HfK2Na2Te4 [C222, No. 21] was studied in MS0, where its unit cell volume (Z = 2) equals 755.0 Å³.
ClKN2Na [C2/m, No. 12] was studied in r2SCAN meta-GGA, where its unit cell volume (20 atoms) equals 399.7 Å³ and its volume per atom equals 19.98 Å³.
Within DFT (PBEsol), C2Ge3Si5 [Cm, No. 8] is found to have a unit cell volume (20 atoms) of 329.1 Å³ and a volume per atom of 16.45 Å³.
ThCr2Si2-type Co2ScSi2 was studied in r2SCAN meta-GGA, where its unit cell volume (Z = 2) equals 133.9 Å³ and its volume per atom equals 13.39 Å³.
Within LAK, Si [P63/mmc] is found to have a unit cell volume of 53.60 Å³, a number of atoms in the cell of 4 and a volume per atom of 13.40 Å³.
Within r2SCAN+rVV10, As2Cs5PSn [Pnma, No. 62] is found to have a unit cell volume of 1427 Å³ and a number of formula units Z of 4.
Within r2SCAN meta-GGA, Lu3Sm [P63/mmc, No. 194] is found to have a unit cell volume (Z = 2) of 245.7 Å³ and a volume per atom of 30.71 Å³.
rocksalt lanthanum monophosphide [Fm-3m, No. 225] was studied in r2SCAN+rVV10, where its unit cell volume (8 atoms) equals 221.4 Å³ and its volume per atom equals 27.68 Å³.
Hf2Pt3Si4 [P-3m1] was studied in AM05, where its unit cell volume (9 atoms) equals 159.8 Å³.
Within HISS, Hg3Mg2Se3SnTe3 [Cm, No. 8] is found to have a unit cell volume of 758.5 Å³, a number of formula units Z of 2 and a volume per atom of 31.61 Å³.
FeNi [Pm-3m, No. 221] was studied in DFT (PBEsol), where its unit cell volume equals 22.11 Å³ and its number of atoms in the cell equals 2.
Ta6V2Pt [Immm] was studied in DFT (PBEsol), where its unit cell volume equals 293.9 Å³, its number of atoms in the cell equals 18 and its volume per atom equals 16.33 Å³.
MoNbS4 [R3m, No. 160] was studied in GFN1-xTB (tight binding), where its unit cell volume (hexagonal axes) equals 301.8 Å³, its number of formula units Z equals 3 and its volume per atom equals 16.77 Å³.
ScSe4Te [C2/m, No. 12] was studied in r2SCAN+rVV10, where its unit cell volume equals 310.0 Å³ and its number of formula units Z equals 2.
Within DFT (PBEsol), D022 VNi3 [I4/mmm] is found to have a unit cell volume (Z = 2) of 86.09 Å³.
Gd3NTl [Pm-3m, No. 221] was studied in r2SCAN meta-GGA, where its unit cell volume (5 atoms) equals 115.6 Å³.
HfO4Sn [Cmmm, No. 65] was studied in DFT-LDA, where its unit cell volume equals 143.9 Å³, its number of atoms in the cell equals 12 and its volume per atom equals 11.99 Å³.
Within DFT (PBE), MgNb2S6 [P42/mnm, No. 136] is found to have a unit cell volume (Z = 2) of 386.3 Å³ and a volume per atom of 21.46 Å³.
Within HSE12s, Heusler Cu2InSc [Fm-3m, No. 225] is found to have a unit cell volume of 264.6 Å³ and a number of atoms in the cell of 16.
Within EAM (force field), Co2NiAg [R3m] is found to have a unit cell volume (hexagonal axes, 12 atoms) of 154.4 Å³.
Mg4Sb5As3 [P1] was studied in PET-OMat-S (machine-learned potential), where its unit cell volume equals 395.9 Å³ and its number of formula units Z equals 1.
Within DFT (PBE), C15 ZrZn2 [Fd-3m] is found to have a unit cell volume (24 atoms) of 396.1 Å³.
alpha′-digallium trisulfide [Cc, No. 9] was studied in PET-OMat-S (machine-learned potential), where its unit cell volume (20 atoms) equals 458.4 Å³.
Bi2FeSe4 [R-3m, No. 166] was studied in DFT-LDA, where its unit cell volume (hexagonal axes, 21 atoms) equals 516.0 Å³.
RhNiIn2 [Fm-3m] was studied in WC, where its unit cell volume (16 atoms) equals 252.8 Å³.
Within r2SCAN meta-GGA, Cu6MnTaTe8 [F-43m, No. 216] is found to have a unit cell volume (Z = 4) of 1667 Å³.
Within r2SCAN meta-GGA, Fe5Co2Al7 [P4/mmm] is found to have a unit cell volume of 171.1 Å³ and a number of atoms in the cell of 14.
Within rev-vdW-DF2, ClF12I3 [Cm, No. 8] is found to have a unit cell volume of 535.8 Å³, a number of atoms in the cell of 32 and a volume per atom of 16.74 Å³.
Within DFT (PBE), TiN (titanium(III) nitride) is found to have a unit cell volume of 76.64 Å³ and a number of atoms in the cell of 8.
Within r2SCAN+rVV10, F6NbSn [R-3, No. 148] is found to have a unit cell volume (hexagonal axes) of 701.3 Å³ and a number of formula units Z of 6.
Cs2H2Pd [I4/mmm, No. 139] was studied in r2SCAN+rVV10, where its unit cell volume equals 257.7 Å³ and its number of atoms in the cell equals 10.
Within SevenNet-0 (machine-learned potential), AuLuOS [Cmme, No. 67] is found to have a unit cell volume (Z = 4) of 273.4 Å³ and a volume per atom of 17.09 Å³.